Calculated properties

crystal & space group & theory & result \\
\hline
cubic BaFeO3 & Pm-3m & PET-OMat-S (machine-learned potential) & volume of the conventional unit cell (5 atoms) 65.30 Å³ \\
Ta$_2$GaC & R3m, no. 160 & HSE06 & cell volume V (hexagonal axes, 12 atoms) 169.5 Å³; volume per atom 14.13 Å³ \\
cubic Mg$_2$Sn & - & PET-OMAD-S (machine-learned potential) & unit cell volume (Z = 4) 305.9 Å³ \\
Ba$_3$B$_2$Se$_6$ & C2/m, no. 12 & r²SCAN+rVV10 & unit-cell volume 650.8 Å³; number of formula units Z 2 \\
hawleyite (CdS) & - & PBE & unit cell volume 209.2 Å³; number of formula units Z 4; volume per atom 26.14 Å³ \\
ilmenite CdSnO$_3$ & - & LDA & conventional cell volume (hexagonal axes, 30 atoms) 380.4 Å³ \\
Nb14RuPt & Cmmm & r2SCAN & volume of the unit cell 558.7 Å³; number of atoms in the cell 32 \\
Sn2S3Se & Ima2 & PET-MAD-S 1.6 (machine-learned potential) & volume of the unit cell 586.0 Å³; number of formula units Z 4; volume per atom 24.42 Å³ \\
FeCoIn & I4mm, no. 107 & MACE-MPA-0 (machine-learned potential) & cell volume 87.38 Å³; number of formula units Z 2; volume per atom 14.56 Å³ \\
Na2Mg6(CO3)7 & P-3c1 & r2SCAN & cell volume (Z = 2) 687.6 Å³; volume per atom 9.550 Å³ \\
WGe4C5 & R3m & PBEsol & cell volume V (hexagonal axes) 362.1 Å³; number of formula units Z 3 \\
C$_5$H$_5$BrN$_2$ & P2$_1$/c, no. 14 & r²SCAN+rVV10 & unit-cell volume 563.2 Å³; number of formula units Z 4 \\
Zn$_2$SnGeW$_2$O$_{12}$ & P-3, no. 147 & PET-MAD-S 1.6 (machine-learned potential) & cell volume (18 atoms) 190.8 Å³ \\
In$_2$PAs & Cm, no. 8 & MACE-MPA-0 (machine-learned potential) & volume of the conventional unit cell 674.5 Å³; number of formula units Z 6; volume per atom 28.10 Å³ \\
AlGa$_3$P$_4$ & P-43m, no. 215 & PET-MAD-S 1.6 (machine-learned potential) & cell volume 162.5 Å³; number of formula units Z 1 \\
Ba$_3$CaTa$_2$O$_9$ & P-3m1, no. 164 & PBEsol & conventional cell volume (Z = 1) 217.0 Å³ \\
HfZrO$_4$ & P2$_1$/c, no. 14 & SevenNet-0+D3(BJ) (machine-learned potential) & cell volume 154.0 Å³; number of atoms in the cell 12; volume per atom 12.84 Å³ \\
TiVCP & P6$_3$mc, no. 186 & r2SCAN & cell volume 93.84 Å³; number of formula units Z 2 \\
4H-Ag & P6$_3$/mmc, no. 194 & TM & unit cell volume 67.25 Å³; number of atoms in the cell 4; volume per atom 16.81 Å³ \\
Sr3AsSb & Pm-3m & PBEsol & unit cell volume 190.7 Å³; number of formula units Z 1; volume per atom 38.14 Å³ \\
ScO$_2$ & Fm-3m, no. 225 & HSE06 & unit-cell volume (Z = 4) 128.8 Å³; volume per atom 10.73 Å³ \\
BiSeCl & Cmc2$_1$, no. 36 & rVV10 & cell volume 362.7 Å³; number of formula units Z 4; volume per atom 30.22 Å³ \\
HgIn2Se3Br2 & C2 & r²SCAN+rVV10 & unit cell volume 488.5 Å³; number of formula units Z 2 \\
Ca$_3$Mg$_6$Ge$_2$Si$_3$ & P6$_3$/m, no. 176 & r2SCAN & cell volume V 611.2 Å³; number of atoms in the cell 28 \\